Formula	Symmetry	Method	Remark	Energy of formation [eV/atom]
ZrAl2Ge	I4/mmm, tetragonal	MS2	doubtful: it includes the strain energy of another functional's geometry	-0.52